With r2SCAN+rVV10, we obtain for monoclinic La4Bi2PTe in P2/m, monoclinic a La-5d N(EF) per eV per La atom of 0.45, a La-4f N(EF) per eV per La atom of 0.071, a Bi-6s N(EF) per eV per Bi atom of 0.001, a Bi-6p N(EF) per eV per Bi atom of 0.092, a P-3p N(EF) per eV per P atom of 0.059 and a Te-5s N(EF) per eV per Te atom of 0.003.
Calculations on the Ti 2p3/2 XPS peak of β-Al2TiO5 with HSE06 hybrid DFT yield a binding energy with respect to the top of the valence band of 455.45 eV.
Calculations on Ca2Mn2C2N in C2/m with r2SCAN + spin-orbit coupling yield an anisotropy constant K of 0.82 MJ/m³ and a MCA energy of 0.24 meV per magnetic atom.
With HSE06 + spin-orbit coupling, we obtain for holes in Cd4OS3 in Pmn21 a S (600 K, doping 1e+18 cm⁻³) of 680 uV/K, a S (600 K, doping 1e+19 cm⁻³) of 483 uV/K, a S (600 K, doping 1e+20 cm⁻³) of 294 uV/K and a S (600 K, doping 1e+21 cm⁻³) of 135 uV/K.